Simulation summary

Rb2Au3Tl (space group Pmma), electrons / r²SCAN + spin-orbit coupling (remark: The undoped crystal's own electrons and holes change the coefficient by 10 μV/K or more up to 10²⁰ per cm³ at 300 K, up to 10²⁰ at 600 K and up to 10²¹ at 900 K, and the second set's often at heavier doping and lower temperature too. Those values hang on the overlap, and on giving electrons and holes the same relaxation time. r2SCAN can close a real gap. HSE06 gives these bands no gap) / 300 K Seebeck coefficient when doped to 1e+18 carriers per cubic centimeter: 0 uV/K / 300 K Seebeck coefficient when doped to 1e+19 carriers per cubic centimeter: 0 uV/K / 300 K Seebeck coefficient when doped to 1e+20 carriers per cubic centimeter: -2 uV/K / 300 K Seebeck coefficient when doped to 1e+21 carriers per cubic centimeter: -21 uV/K
barium orthogermanate (space group P21/c), n-type carriers / HSE06 + spin-orbit coupling / 300 K Seebeck coefficient when doped to 1e+18 carriers per cubic centimeter: -372 uV/K / 300 K Seebeck coefficient when doped to 1e+19 carriers per cubic centimeter: -185 uV/K / 300 K Seebeck coefficient when doped to 1e+20 carriers per cubic centimeter: -55 uV/K
LiErO2 (space group I41/amd), electrons / HSE06 / 300 K Seebeck coefficient when doped to 1e+18 carriers per cubic centimeter: -394 uV/K / 300 K Seebeck coefficient when doped to 1e+19 carriers per cubic centimeter: -204 uV/K / 300 K Seebeck coefficient when doped to 1e+20 carriers per cubic centimeter: -64 uV/K
copper niobium oxide Cu3NbO4 (space group I-42m), p-type conduction / HSE06 + spin-orbit coupling / 300 K Seebeck coefficient when doped to 1e+18 carriers per cubic centimeter: 747 uV/K / 300 K Seebeck coefficient when doped to 1e+19 carriers per cubic centimeter: 549 uV/K / 300 K Seebeck coefficient when doped to 1e+20 carriers per cubic centimeter: 352 uV/K / 300 K Seebeck coefficient when doped to 1e+21 carriers per cubic centimeter: 163 uV/K
As2P6Sr5 (space group C2/m), n-type carriers / HSE06 + spin-orbit coupling / 300 K Seebeck coefficient when doped to 1e+18 carriers per cubic centimeter: -449 uV/K / 300 K Seebeck coefficient when doped to 1e+19 carriers per cubic centimeter: -270 uV/K / 300 K Seebeck coefficient when doped to 1e+20 carriers per cubic centimeter: -161 uV/K / 300 K Seebeck coefficient when doped to 1e+21 carriers per cubic centimeter: -50 uV/K
skippenite (Bi2Se2Te), n-type carriers / HSE06 + spin-orbit coupling / 300 K Seebeck coefficient when doped to 1e+18 carriers per cubic centimeter: -217 uV/K / 300 K Seebeck coefficient when doped to 1e+19 carriers per cubic centimeter: -86 uV/K / 300 K Seebeck coefficient when doped to 1e+20 carriers per cubic centimeter: -37 uV/K
NdBr3 (space group Cmcm), holes / HSE06 / 300 K Seebeck coefficient when doped to 1e+18 carriers per cubic centimeter: 532 uV/K / 300 K Seebeck coefficient when doped to 1e+19 carriers per cubic centimeter: 335 uV/K / 300 K Seebeck coefficient when doped to 1e+20 carriers per cubic centimeter: 153 uV/K / 300 K Seebeck coefficient when doped to 1e+21 carriers per cubic centimeter: 45 uV/K
delafossite copper aluminum oxide (space group R-3m), p-type conduction / r²SCAN + spin-orbit coupling / 300 K Seebeck coefficient when doped to 1e+18 carriers per cubic centimeter: 833 uV/K / 300 K Seebeck coefficient when doped to 1e+19 carriers per cubic centimeter: 634 uV/K / 300 K Seebeck coefficient when doped to 1e+20 carriers per cubic centimeter: 436 uV/K / 300 K Seebeck coefficient when doped to 1e+21 carriers per cubic centimeter: 238 uV/K
InMg2O6Sb (space group R3), p-type conduction / r²SCAN + spin-orbit coupling / 300 K Seebeck coefficient when doped to 1e+18 carriers per cubic centimeter: 797 uV/K / 300 K Seebeck coefficient when doped to 1e+19 carriers per cubic centimeter: 598 uV/K / 300 K Seebeck coefficient when doped to 1e+20 carriers per cubic centimeter: 400 uV/K / 300 K Seebeck coefficient when doped to 1e+21 carriers per cubic centimeter: 204 uV/K
AuNaO8S2 (space group P21/c), n-type carriers / HSE06 + spin-orbit coupling (remark: The electrons are so heavy that they may hop rather than move in bands, which the calculation assumes) / 300 K Seebeck coefficient when doped to 1e+18 carriers per cubic centimeter: -838 uV/K / 300 K Seebeck coefficient when doped to 1e+19 carriers per cubic centimeter: -639 uV/K / 300 K Seebeck coefficient when doped to 1e+20 carriers per cubic centimeter: -440 uV/K / 300 K Seebeck coefficient when doped to 1e+21 carriers per cubic centimeter: -238 uV/K
zirconium aluminum carbide Zr3Al4C6 (space group R-3m), p-type conduction / HSE06 + spin-orbit coupling / 300 K Seebeck coefficient when doped to 1e+20 carriers per cubic centimeter: -1 uV/K / 300 K Seebeck coefficient when doped to 1e+21 carriers per cubic centimeter: 2 uV/K
zinc metavanadate (space group P-1), n-type carriers / HSE06 + spin-orbit coupling / 300 K Seebeck coefficient when doped to 1e+18 carriers per cubic centimeter: -682 uV/K / 300 K Seebeck coefficient when doped to 1e+19 carriers per cubic centimeter: -483 uV/K / 300 K Seebeck coefficient when doped to 1e+20 carriers per cubic centimeter: -286 uV/K / 300 K Seebeck coefficient when doped to 1e+21 carriers per cubic centimeter: -111 uV/K